Calculated properties

tetragonal ZrHfPt (P4/nmm) / MS1 / cell volume (6 atoms) 115.9 Å³
orthorhombic In2CrTeO8 (Cmmm) / DFT (PBEsol) / cell volume 281.9 Å³ / number of atoms in the cell 24 / volume per atom 11.75 Å³
tetragonal LaLuScAg3 (I4/mmm) / DFT (PBEsol) / cell volume 532.5 Å³ / number of atoms in the cell 24
YCo2Ga2 (I4/mmm) / DFT (r2SCAN) / cell volume 158.7 Å³ / number of formula units Z 2 / volume per atom 15.87 Å³
rhombohedral La2ThO5 (R-3m) / DFT (r2SCAN) / cell volume (hexagonal axes) 378.5 Å³ / number of formula units Z 3
rhombohedral AuGaS2 (R-3m) / DFT (PBEsol) / cell volume (hexagonal axes, Z = 3) 237.6 Å³
orthorhombic HgZn4S3Se2 (Imm2) / Stillinger-Weber (force field) / cell volume 441.5 Å³ / number of formula units Z 2 / volume per atom 22.07 Å³
monoclinic Co4Fe5Ga3O16 (Pm) / r²SCAN+U / cell volume (Z = 1) 295.7 Å³